Computed values

| crystal | symmetry | theory | computed onset above band gap [eV] | onset of direct absorption at 10 per μm [eV] | direct absorption at 589 nm [per μm] | efficiency of an ideal solar cell 0.5 μm thick by direct absorption [%] |
|---|---|---|---|---|---|---|
| rhombohedral ScKSe2 | R-3m, No. 166 | r2SCAN+rVV10 shifted to the HSE06 gap | 0.82 | 3.21 | 0.00 | 2.4 |
| monoclinic TaMnCa2O6 | P2_1/m, No. 11 | r2SCAN+U shifted to the HSE06 gap | 0.29 | 3.67 | 0.00 | 7.2 |